Computed values

At the r2SCAN+rVV10 level, Ba2S5Sb2 (Ima2) shows a potential-well depth of the polar phase (upper limit) of -40.6 meV/atom and a total-energy difference E(nonpolar reference) − E(polar) of 66.5 meV/atom.